{"formula": "AgAl2O2(PO4)", "sg": "C2/c", "xc": "r²SCAN", "electron mass (at 2° from the normal to the ab plane) [m_e]": 0.47, "electron mass (along b) [m_e]": 0.53, "electron mass (at 2° from a) [m_e]": 0.61}
{"formula": "ZnPbBr₄", "sg": "I4₁/amd, no. 141", "xc": "r2SCAN+rVV10", "electron mass (in the ab plane) [m_e]": 0.46, "electron mass (along c) [m_e]": 4.6}
{"formula": "C₁₀H₁₀Br₆CuN₂", "sg": "P1̄, no. 2", "xc": "r2SCAN+rVV10", "electron mass (at 27° from [101]) [m_e]": 49}
{"formula": "Y3Ga5ZrO14", "sg": "P321", "xc": "r²SCAN", "electron mass (in the ab plane) [m_e]": 0.50, "electron mass (along c) [m_e]": 0.35}
{"formula": "Al3Sn(BO3)4", "sg": "R32", "xc": "r²SCAN", "electron mass (in the ab plane) [m_e]": 6.4, "electron mass (along c) [m_e]": 2.3}
{"formula": "GdTa3O9", "sg": "Pnma", "xc": "r²SCAN", "electron mass (along b) [m_e]": 0.56, "electron mass (along c) [m_e]": 4.5, "electron mass (along a) [m_e]": 12}
{"formula": "ZnCaSrSbP", "sg": "Cmc2₁, no. 36", "xc": "r2SCAN+rVV10", "electron mass (along c) [m_e]": 0.45, "electron mass (along a) [m_e]": 0.49, "electron mass (along b) [m_e]": 1.7}
{"formula": "RuAgRbBr₆", "sg": "C2, no. 5", "xc": "r2SCAN+rVV10", "electron mass (normal to the bc plane) [m_e]": 10, "electron mass (along c) [m_e]": 39, "electron mass (along b) [m_e]": 47}
{"formula": "Na2C2", "sg": "Immm", "xc": "r²SCAN", "electron mass (along a) [m_e]": 0.70, "electron mass (along b) [m_e]": 0.70, "electron mass (along c) [m_e]": 1.4}
{"formula": "Na₂RbPS₄", "sg": "P4̄2₁c, no. 114", "xc": "r2SCAN+rVV10", "electron mass (in the ab plane) [m_e]": 0.85, "electron mass (along c) [m_e]": 0.54}
{"formula": "ordered Ge₀.₄₃₇₅Si₀.₅₆₂₅", "sg": "P1, no. 1", "xc": "r²SCAN", "electron mass (at 4° from b) [m_e]": 0.30, "electron mass (at 10° from a) [m_e]": 0.34, "electron mass (at 11° from the normal to the ab plane) [m_e]": 0.35}
{"formula": "VPS₄", "sg": "P1̄, no. 2", "xc": "r2SCAN+rVV10", "electron mass (at 6° from [10−1]) [m_e]": 3.5, "electron mass (at 13° from b) [m_e]": 14, "electron mass (at 17° from [1−11]) [m_e]": 44}